Sc6Co5Ni (Cmmm) by r²SCAN+SOC => magnetocrystalline anisotropy energy 0.00 meV per magnetic atom, μ₀M_spin 0.11 T
Mg6SbPN2 (P4/mmm) by DFT-r2SCAN => D_calc 3.53 g/cm³, cohesive energy (E_coh) 3.39 eV atom⁻¹
Sc3CoNi8 (R3m) by r²SCAN+SOC => μ₀M_spin 0.23 T
Mn3Co3Ga2 (Pmmm) by DFT-r2SCAN => distance between the nearest manganese and cobalt atoms 2.52 angstrom, distance between the nearest cobalt and gallium atoms 2.55 angstrom